Simulation summary

* cobalt platinum nickel silicide (CoPtNi2Si4) in I4mm, No. 107: HISS calculated energy gap 0.00 eV
* TiNBr/MoSeS vdW heterojunction: r²SCAN+rVV10 with HSE06 band edges band offset CBM(TiNBr) − CBM(MoSeS) -0.981 eV
* As2SeS2 in Pmn21, No. 31: r²SCAN+rVV10 density ρ 3.63 g/cm3, decomposition energy (negative if stable) 22 meV atom⁻¹, cohesive energy 3.14 eV per atom
* alpha-quartz-type BeF2, conduction electrons: r²SCAN with spin–orbit coupling 900 K Seebeck coefficient when doped to 1e+18 carriers per cubic centimeter -580 uV/K, 900 K Seebeck coefficient when doped to 1e+19 carriers per cubic centimeter -383 uV/K, 900 K Seebeck coefficient when doped to 1e+20 carriers per cubic centimeter -194 uV/K
* C16H12Ag2N8 in P-1, No. 2: r²SCAN+rVV10 C24 1.7 GPa, C25 -6.2 GPa, C26 -2.0 GPa, C34 -0.1 GPa, C35 -8.1 GPa, C36 0.7 GPa
* ScMgGa intermetallic in P63/mmc, No. 194: r2SCAN CIELAB lightness L* 74, color coordinate a* 6, b* (CIELAB color) 7, CIELAB chroma C* 9
* NbVIr6 in P-6m2: r2SCAN σ_abs/V for a small spherical nanoparticle in water at λ = 400–700 nm 6.2 μm²/μm³, σ_abs/V for a small spherical nanoparticle in water at λ = 700–1350 nm 2.6 μm²/μm³
* ordered Al1.25Ga0.75O3 in P1, No. 1: PBEsol (remark: doubtful: the cell isn't fully relaxed) calculated energy gap 3.90 eV
* ordered SrPdSb0.25As0.75 in Imm2, No. 44: r²SCAN+rVV10 mean atomic volume 24.3 Å³ per atom
* Nd2AlO3N in I4mm, No. 107: r2SCAN first-neighbor distance r(Al–O) 1.86 Å, first-neighbor distance r(Al–N) 2.02 Å, first-neighbor distance r(Nd–N) 2.37 Å, first-neighbor distance r(Nd–O) 2.39 Å
* perovskite CaHfS3, hole transport: r²SCAN with spin–orbit coupling (PF/τ)_max (300 K, abs(S) ≥ 100 μV/K) 4.2 ×10¹⁰ W/(m K² s)
* Ba6Ge2Br3Cl in C2/m: HSE06 calculated E_g (direct) 0.11 eV, bandgap calculated with spin–orbit coupling (SOC) 0.10 eV, calculated minimum direct band gap with spin-orbit coupling 0.10 eV
* BaYAgTe3 in Cmcm, at 300 K: r²SCAN+rVV10 phonon frequency below which 50% of the heat is carried 30 cm^-1, phonon frequency below which 90% of the heat is carried 91 cm^-1
* Hf2ZrAl2 intermetallic in P4/mbm, No. 127: r2SCAN calculated energy gap 0.00 eV
* Sr2SiO4 in Fddd, No. 70: r2SCAN root-mean-square displacement of Sr along one axis at 0 K 0.041 Å, root-mean-square displacement of Si along one axis at 0 K 0.043 Å, root-mean-square displacement of O along one axis at 0 K 0.060 Å
* C9H12N4O2S in C2/m: r²SCAN+rVV10 electron effective mass 4.80 m_e
* ordered Sr0.5Ca0.5YAu2Zn2 in C2/m, No. 12, +2.4% biaxial strain parallel to (001): r²SCAN+D3(BJ)-ATM mean atomic volume 22.4 Å³ per atom
* Pd3Cu2Zn intermetallic in P4/mmm, No. 123: r2SCAN E_form -0.32 eV per atom
* WN2 in Fd-3m, Nb on W's site, in equilibrium with the phases into which the crystal would decompose: r²SCAN with HSE06 band edges defect formation energy E^f for a mid-gap Fermi level 1.70 eV
* C2H6S2 in P212121, No. 19: LC-ωPBE calculated E_g (direct) 10.98 eV
* V2W2Mo3 intermetallic in C2/m, No. 12: r2SCAN zz component of the V electric-field-gradient tensor in its principal axis system -0.31 ×10²¹ V/m², quadrupole asymmetry parameter for vanadium 0.66, magnitude of the V quadrupole coupling constant 0.389 MHz, maximum vanadium nuclear quadrupole resonance (NQR) frequency 0.079 MHz, zz component of the W electric-field-gradient tensor in its principal axis system 1.39 ×10²¹ V/m², quadrupole asymmetry parameter for tungsten 0.29
* barium silver sulfide (Ba3Ag2S4) in C2/m, No. 12: r²SCAN+rVV10 mean Ag on-site force constant 42 N/m, mean Ba on-site force constant 76 N/m, mean S on-site force constant 76 N/m
* TiTaSi in Fddd: r2SCAN C44 122 GPa, C55 111 GPa, C66 138 GPa
* strontium lead selenide (SrPb3Se4) in Cmmm, No. 65: HSE06 lowest ω_opt(Γ) (< 0 if imaginary) 21.60 cm^-1